Computed values

With DFT (r2SCAN), we obtain for Mg6Sn5P12 in I-43m, cubic a volume of 27.3 Å³/atom.

With DFT (r2SCAN), we obtain for Mg2InO4 in Fd-3m a volume of 11.7 Å³/atom.